Calculated properties

formula, space group, case, functional, r2SCAN+U BTE mode-averaged phonon linewidth normalized by frequency at 300 K [%], wave-like tunneling fraction of the lattice thermal conductivity at 300 K from the Boltzmann transport equation with r2SCAN+U [%]
Ag2NiGeO4, "P2/m, monoclinic", temperature: 300, Boltzmann equation in r2SCAN+U, 1.19, 0.96
MnVO4, Cmcm, temperature: 300, Boltzmann equation in r2SCAN+U, 2.59, 5.97